Calculations on Sr₂NiScPO₃ (P4/nmm, no. 129) with HSE06 hybrid DFT yield a theoretical energy band gap of 0.0 eV. Experimentally, Sr2NiScPO3 (P4/nmm) has a band gap of 0 eV (a metal, no gap).

With r2SCAN meta-GGA, we obtain for SrLaIn6 (Pmm2) a lightness in the CIE L*a*b* color space of 84, a CIE 1976 a* coordinate of -1, a CIELAB yellow-blue coordinate b* of 1 and a C* (CIELAB color) of 1.

With r2SCAN meta-GGA, we obtain for Ca₂Pb (Pnma, no. 62) a Pb-site Vzz of 4.58 ×10²¹ V/m² and a Pb-site field-gradient asymmetry parameter of 0.70.

With r2SCAN shifted to the HSE06 gap, we obtain for KGeH₃ (Pnma, no. 62) a long-wavelength limit of the optical refractive index n∞ of 1.91, a high-frequency dielectric constant of 3.64, a refractive index n (λ = 589 nm) of 2.00, an optical birefringence (λ → ∞) of 0.026, a Δn(589 nm) of 0.036 and an Abbe number of 13.